Simulation summary

We ran r²SCANh on mercuric sulfate [Cmcm, orthorhombic] and found that its total spin moment per formula unit is 0.00 μB.
When HfCr3C2N2 [R-3m] is calculated with PBEsol+SOC (remark: not the ground state), the total magnetic moment per formula unit is 5.79 μB.
When ZrSi2O6 [C2/c, monoclinic] is calculated with r²SCAN+rVV10, the magnetic moment per formula unit is 0.00 μB.
When copper(II) hexafluorotitanate [Fm-3m, cubic] is calculated with MS1 (remark: another spin order may be lower), the total spin moment is 1.00 μB per formula unit.
When Li3Pt2Au7 [P4/mmm, tetragonal] is calculated with r²SCAN, the total magnetic moment is 0.00 μB per formula unit.
When Al3BC [Ibca, orthorhombic] is calculated with r²SCAN, the total spin moment per formula unit is 0.00 μB.
When Ti7WN8 [Fm-3m, cubic] is calculated with r²SCAN, the magnetic moment per formula unit is 0.00 μB.
We ran HSE06 on NiCr2TiO6 [R3, rhombohedral] and found that its net magnetic moment is 4.0 μB per formula unit.